Calculated properties

Q: What does HSE06 + spin-orbit coupling give for Cu2HgSiTe3Se in Cm, monoclinic?
A: The undoped thermopower S at 300 K with relaxation time inversely proportional to the DOS is -655 uV/K, the undoped thermopower S at 600 K with relaxation time inversely proportional to the DOS is -425 uV/K and the undoped thermopower S at 900 K with relaxation time inversely proportional to the DOS is -319 uV/K.

Q: What does r2SCAN + spin-orbit coupling give for RuAl2 in I4/mmm, tetragonal (remark: The undoped crystal's own electrons and holes change the coefficient by 10 μV/K or more up to 10¹⁹ per cm³ at 300 K, up to 10²⁰ at 600 K and up to 10²⁰ at 900 K, and the second set's often at heavier doping and lower temperature too. Those values hang on the overlap, and on giving electrons and holes the same relaxation time. HSE06 gives these bands a gap of 0.45 eV)?
A: The undoped thermopower S at 300 K with relaxation time inversely proportional to the DOS is 98 uV/K, the undoped thermopower S at 600 K with relaxation time inversely proportional to the DOS is 85 uV/K and the undoped thermopower S at 900 K with relaxation time inversely proportional to the DOS is 72 uV/K.

Q: What does HSE06 + spin-orbit coupling give for Ba3Ge2N2 in P21/m?
A: The undoped thermopower S at 300 K with relaxation time inversely proportional to the DOS is -9 uV/K, the undoped thermopower S at 600 K with relaxation time inversely proportional to the DOS is -19 uV/K and the undoped thermopower S at 900 K with relaxation time inversely proportional to the DOS is -29 uV/K.

Q: What does HSE06 + spin-orbit coupling give for AgAsS in Pnma?
A: The undoped thermopower S at 300 K with relaxation time inversely proportional to the DOS is 380 uV/K, the undoped thermopower S at 600 K with relaxation time inversely proportional to the DOS is 204 uV/K and the undoped thermopower S at 900 K with relaxation time inversely proportional to the DOS is 116 uV/K.

Q: What does r2SCAN + spin-orbit coupling give for ordered Mg0.25Zn0.75Te in I-42m, tetragonal?
A: The undoped thermopower S at 900 K with relaxation time inversely proportional to the DOS is -960 uV/K.

Q: What does r2SCAN + spin-orbit coupling give for tetragonal TlInSe2 in I4/mcm (remark: The undoped crystal's own electrons and holes change the coefficient by 10 μV/K or more up to 10¹⁸ per cm³ at 900 K, and the second set's often at heavier doping and lower temperature too. Those values hang on the gap, and on giving electrons and holes the same relaxation time. r2SCAN usually makes a gap too narrow. HSE06 gives these bands a gap of 0.89 eV)?
A: The undoped thermopower S at 600 K with relaxation time inversely proportional to the DOS is -106 uV/K and the undoped thermopower S at 900 K with relaxation time inversely proportional to the DOS is -81 uV/K.

Q: What does r2SCAN + spin-orbit coupling give for AuAsTeO6 in P-31c, trigonal (remark: The undoped crystal's own electrons and holes change the coefficient by 10 μV/K or more up to 10²¹ per cm³ at 300 K, up to 10²¹ at 600 K and up to 10²¹ at 900 K, and the second set's often at heavier doping and lower temperature too. Those values, of which some even have their sign reversed, hang on the overlap, and on giving electrons and holes the same relaxation time. r2SCAN can close a real gap)?
A: The undoped thermopower S at 300 K with relaxation time inversely proportional to the DOS is -119 uV/K, the undoped thermopower S at 600 K with relaxation time inversely proportional to the DOS is -69 uV/K and the undoped thermopower S at 900 K with relaxation time inversely proportional to the DOS is -54 uV/K.

Task: estimate the r2SCAN + spin-orbit coupling result for Hg4TeSe2S in I-42m (remark: The undoped crystal's own electrons and holes change the coefficient by 10 μV/K or more up to 10¹⁹ per cm³ at 300 K, up to 10²⁰ at 600 K and up to 10²⁰ at 900 K, and the second set's often at heavier doping and lower temperature too. Those values, of which some even have their sign reversed, hang on the gap, and on giving electrons and holes the same relaxation time. r2SCAN usually makes a gap too narrow. HSE06 gives these bands a gap of 0.03 eV).
Answer: undoped thermopower S at 300 K with relaxation time inversely proportional to the DOS -110 uV/K, undoped thermopower S at 600 K with relaxation time inversely proportional to the DOS -87 uV/K and undoped thermopower S at 900 K with relaxation time inversely proportional to the DOS -75 uV/K

Task: estimate the r2SCAN + spin-orbit coupling result for ordered CaTe0.8Se0.2 in Immm, orthorhombic.
Answer: undoped thermopower S at 900 K with relaxation time inversely proportional to the DOS 62 uV/K

Q: What does HSE06 + spin-orbit coupling give for PtIn6Ga2O8 in Fm-3m?
A: The undoped thermopower S at 900 K with relaxation time inversely proportional to the DOS is -722 uV/K.

Q: What does r2SCAN + spin-orbit coupling give for ordered ZnTe0.5S0.5 in P-4m2, tetragonal?
A: The undoped thermopower S at 600 K with relaxation time inversely proportional to the DOS is -902 uV/K and the undoped thermopower S at 900 K with relaxation time inversely proportional to the DOS is -653 uV/K.

Task: estimate the HSE06 + spin-orbit coupling result for BaPdAs2 in Cmcm.
Answer: undoped thermopower S at 300 K with relaxation time inversely proportional to the DOS -7 uV/K, undoped thermopower S at 600 K with relaxation time inversely proportional to the DOS -16 uV/K and undoped thermopower S at 900 K with relaxation time inversely proportional to the DOS -19 uV/K

Task: estimate the r2SCAN + spin-orbit coupling result for ordered Mg0.2Cd0.8Te in R3m, rhombohedral.
Answer: undoped thermopower S at 600 K with relaxation time inversely proportional to the DOS -991 uV/K and undoped thermopower S at 900 K with relaxation time inversely proportional to the DOS -664 uV/K

Task: estimate the HSE06 + spin-orbit coupling result for Ti2Ru3As2 in R3m.
Answer: undoped thermopower S at 600 K with relaxation time inversely proportional to the DOS 275 uV/K and undoped thermopower S at 900 K with relaxation time inversely proportional to the DOS 274 uV/K

Task: estimate the HSE06 + spin-orbit coupling result for ordered SnSe0.2S0.8 in C2/m, monoclinic.
Answer: undoped thermopower S at 300 K with relaxation time inversely proportional to the DOS 22 uV/K, undoped thermopower S at 600 K with relaxation time inversely proportional to the DOS 27 uV/K and undoped thermopower S at 900 K with relaxation time inversely proportional to the DOS 33 uV/K

Task: estimate the HSE06 + spin-orbit coupling result for Ca3HfZr2N6 in C2/m, monoclinic.
Answer: undoped thermopower S at 900 K with relaxation time inversely proportional to the DOS -263 uV/K